DFT results

With DFT (r2SCAN), we obtain for BaAgGa₁₁ [C2/m, no. 12] an avg. Bader vol. (Ba) of 26.5 Å^3, an avg. Bader vol. (Ag) of 19.2 Å^3 and an avg. Bader vol. (Ga) of 19.3 Å^3.